DFT results

formula, space group, functional, result
Ag, "Cm, #8", r²SCAN+rVV10, cell volume (116 atoms) 2014 Å³; volume per atom 17.36 Å³
Al2SbP, "P-4m2, #115", r²SCAN+rVV10, volume of the conventional unit cell 97.96 Å³; number of formula units Z 1